DFT results

We ran vdW-DF2 on SrCa2WN4 (Pmn21) and found that its volume of the conventional unit cell is 299.2 Å³, its number of formula units Z is 2 and its volume per atom is 18.70 Å³. We ran r²SCAN on Hf3Ni4Sb4 (hafnium nickel antimonide) (P-43m, cubic) and found that its volume of the conventional unit cell (11 atoms) is 218.6 Å³ and its volume per atom is 19.87 Å³. We ran r2SCANh on Na2CoAlO4 (sodium cobalt aluminum oxide) (P2/m, monoclinic) and found that its volume of the conventional unit cell is 73.92 Å³ and its number of atoms in the cell is 8. When Ti4SnN2Se (P-6m2, hexagonal) is calculated with r²SCAN, the volume of the conventional unit cell (8 atoms) is 110.6 Å³ and the volume per atom is 13.82 Å³. When HfZrTi2O8 (hafnium zirconium titanium oxide) (C222, orthorhombic) is calculated with MACE-MPA-0 (machine-learned potential), the volume of the conventional unit cell is 317.1 Å³ and the number of formula units Z is 2. When AlOBr (Pmmn, orthorhombic) is calculated with rVV10, the volume of the conventional unit cell (6 atoms) is 101.2 Å³. When BaSrTa2N2Se4 (I4mm) is calculated with GGA-PBEsol, the volume of the conventional unit cell is 431.7 Å³ and the number of formula units Z is 2. We ran SevenNet-0+D3(BJ) (machine-learned potential) on Ag4Sn2Se3STe2 (P1, triclinic) and found that its volume of the conventional unit cell is 342.6 Å³, its number of atoms in the cell is 12 and its volume per atom is 28.55 Å³. When HfAg3 intermetallic (P63/mmc, hexagonal) is calculated with r²SCAN, the volume of the conventional unit cell is 295.0 Å³ and the number of formula units Z is 4. We ran MACE-MPA-0 (machine-learned potential) on SbTiO3 (R3m) and found that its volume of the conventional unit cell (hexagonal axes) is 207.8 Å³ and its number of atoms in the cell is 15. When NiAl2 intermetallic (Pnma, orthorhombic) is calculated with r²SCAN, the volume of the conventional unit cell is 157.2 Å³ and the number of formula units Z is 4. We ran HSE on Pb2ZrTiO6 (lead zirconium titanium oxide) (P4mm, tetragonal) and found that its volume of the conventional unit cell is 138.0 Å³ and its number of atoms in the cell is 10. We ran revPBE on Th2Se5 (thorium selenide) (Pbcn, orthorhombic) and found that its volume of the conventional unit cell is 704.5 Å³ and its number of atoms in the cell is 28. We ran GGA-PBEsol on GaAs (gallium arsenide) and found that its volume of the conventional unit cell is 181.4 Å³ and its number of atoms in the cell is 8. We ran r²SCAN on ScZrTi (P-6m2) and found that its volume of the conventional unit cell (Z = 1) is 64.23 Å³ and its volume per atom is 21.41 Å³. We ran PET-OMAD-S (machine-learned potential) on ScInN2 (P4/mmm) and found that its volume of the conventional unit cell (4 atoms) is 47.66 Å³. We ran r2SCAN+U on BaSr3Mn4O12 (barium strontium manganese oxide) (R-3m, rhombohedral) and found that its volume of the conventional unit cell (hexagonal axes) is 672.0 Å³, its number of formula units Z is 3 and its volume per atom is 11.20 Å³. When Nb2C (niobium carbide) (P-3m1, trigonal) is calculated with r2SCAN+rVV10, the volume of the conventional unit cell (3 atoms) is 42.12 Å³ and the volume per atom is 14.04 Å³. We ran GGA-PBEsol on Ga2Al4N5As (Cm, monoclinic) and found that its volume of the conventional unit cell is 294.0 Å³ and its number of atoms in the cell is 24. We ran GGA-PBE on AsMn2SbO6 (R3m, rhombohedral) and found that its volume of the conventional unit cell (hexagonal axes) is 395.8 Å³, its number of formula units Z is 3 and its volume per atom is 13.19 Å³. We ran GGA-PBEsol on AlBP2 (R3m, rhombohedral) and found that its volume of the conventional unit cell (hexagonal axes) is 190.0 Å³ and its number of formula units Z is 3. We ran HSE on Ti2Al3 intermetallic (C2/m, monoclinic) and found that its volume of the conventional unit cell is 160.7 Å³ and its number of formula units Z is 2. We ran GGA-PBEsol on TaVS5 (tantalum vanadium sulfide) (C2/m, monoclinic) and found that its volume of the conventional unit cell is 862.2 Å³ and its number of atoms in the cell is 28. When Cs2MnV2O6Br2 (Cmm2) is calculated with r2SCAN+U, the volume of the conventional unit cell is 579.3 Å³ and the number of formula units Z is 2. We ran GGA-PBE on MnFe2Pd intermetallic (P-6m2, hexagonal) (remark: doubtful) and found that its volume of the conventional unit cell (Z = 1) is 49.24 Å³ and its volume per atom is 12.31 Å³. We ran GGA-PBEsol on pyrochlore Y2V2O7 and found that its volume of the conventional unit cell is 984.4 Å³ and its number of atoms in the cell is 88. When Pd3InAs3 (palladium indium arsenide) (Cmc21, orthorhombic) is calculated with r2SCAN+rVV10, the volume of the conventional unit cell (Z = 8) is 1026 Å³ and the volume per atom is 18.33 Å³. We ran PET-OMat-S+D3(BJ) (machine-learned potential) on Al2S2IBr (P1, triclinic) and found that its volume of the conventional unit cell is 165.5 Å³ and its number of formula units Z is 1. We ran GGA-PBEsol on CdZnSiO4 (P2/m, monoclinic) and found that its volume of the conventional unit cell (Z = 2) is 140.1 Å³. We ran r2SCAN+rVV10 on MnNi2 (I4/mmm) and found that its volume of the conventional unit cell (Z = 2) is 67.08 Å³. When Y3CoAg2 intermetallic (P4/mmm, tetragonal) is calculated with r²SCAN, the volume of the conventional unit cell (6 atoms) is 134.1 Å³. We ran MACE-MPA-0+D3(BJ) (machine-learned potential) on Y2CdS4 thiospinel and found that its volume of the conventional unit cell (56 atoms) is 1407 Å³.